| Crystal | Space group | Functional | Result |
|---|---|---|---|
| beta-Sr₂SiO₄ | - | r²SCAN | electron density-of-states effective mass 0.44 mₑ; effective DOS Nc (T = 300 K) 7.4e+18 cm⁻³; energy difference between the first and second conduction bands 0.89 eV; mh 5.2 mₑ; m*_DOS,h 5.7 mₑ; effective valence band density of states (300 K) 3.4e+20 cm⁻³ |
| CuDyBaTe₃ | No. 63 | r2SCAN+rVV10 | electron density-of-states effective mass 0.55 mₑ; effective DOS Nc (T = 300 K) 1e+19 cm⁻³; energy difference between the first and second conduction bands 0.42 eV; mh 0.46 mₑ; m*_DOS,h 0.52 mₑ; effective valence band density of states (300 K) 9.4e+18 cm⁻³ |
| AuCs₆Cl₅ | No. 12 | r2SCAN+rVV10 | electron density-of-states effective mass 1.4 mₑ; effective DOS Nc (T = 300 K) 4.1e+19 cm⁻³; energy difference between the first and second conduction bands 0.19 eV; mh 10 mₑ; m*_DOS,h 11 mₑ; effective valence band density of states (300 K) 9.1e+20 cm⁻³ |
| Fe₂As₂O₇·2H₂O | No. 14 | r2SCAN+U | electron density-of-states effective mass 0.46 mₑ; effective DOS Nc (T = 300 K) 7.9e+18 cm⁻³; energy difference from the first conduction band to the next with the same spin 0.57 eV; m*_DOS,h 22 mₑ; effective valence band density of states (300 K) 2.6e+21 cm⁻³; energy offset ΔE to the next same-spin valence band 0.00 eV |
| PuUBa₂O₆ | No. 87 | r2SCAN+U | electron density-of-states effective mass 1.4 mₑ; effective DOS Nc (T = 300 K) 4.3e+19 cm⁻³; energy difference from the first conduction band to the next with the same spin 0.00 eV; energy offset to the CBM of the other spin channel 0.66 eV; m*_DOS,h 32 mₑ; effective valence band density of states (300 K) 4.5e+21 cm⁻³ |
| KOsBr6 | R-3m | r2SCAN+rVV10 | electron density-of-states effective mass 5.4 mₑ; effective DOS Nc (T = 300 K) 3.1e+20 cm⁻³; energy difference from the first conduction band to the next with the same spin 0.06 eV; mh 1.3 mₑ; m*_DOS,h 1.4 mₑ; effective valence band density of states (300 K) 4.1e+19 cm⁻³ |
| CrBa₂RbBr₈ | No. 10 | r2SCAN+U+rVV10 | electron density-of-states effective mass 12 mₑ; effective DOS Nc (T = 300 K) 1.1e+21 cm⁻³; energy difference from the first conduction band to the next with the same spin 0.12 eV; mh 2.6 mₑ; m*_DOS,h 5.7 mₑ; effective valence band density of states (300 K) 3.4e+20 cm⁻³ |
| Cu₂Sr₂TeO₆Br₂ | No. 14 | r²SCAN | electron density-of-states effective mass 14 mₑ; effective DOS Nc (T = 300 K) 1.3e+21 cm⁻³; energy difference from the first conduction band to the next with the same spin 0.00 eV; mh 15 mₑ; m*_DOS,h 12 mₑ; effective valence band density of states (300 K) 1.1e+21 cm⁻³ |